r²SCAN+rVV10 predicts that zinc carbide (Zn2C) in Pn-3m, #224 has a conventional cell volume of 87.24 Å³ and a number of formula units Z of 2. LAK gives In2AsP in Cm a conventional cell volume of 453.2 Å³, a number of formula units Z of 4 and a volume per atom of 28.32 Å³. PBEsol predicts that Cs3AuGe4 in Pmmn has a conventional cell volume of 564.9 Å³ and a number of formula units Z of 2. r²SCAN+U predicts that NpO5S in C2/c, #15 has a conventional cell volume of 448.6 Å³ and a number of formula units Z of 4. r²SCAN+rVV10 gives ruthenium tungsten oxide (RuWO6) in P-1, #2 a conventional cell volume (Z = 2) of 184.2 Å³. LDA gives V2CrMn in P4/mmm a conventional cell volume of 45.44 Å³, a number of atoms in the cell of 4 and a volume per atom of 11.36 Å³. HSE06+D3 gives magnesium indium gallium telluride (MgInGaTe4) in I-4, #82 a conventional cell volume of 441.8 Å³ and a number of formula units Z of 2. SCAN predicts that hafnium orthosilicate in F-43m, #216 has a conventional cell volume of 542.5 Å³ and a number of formula units Z of 4.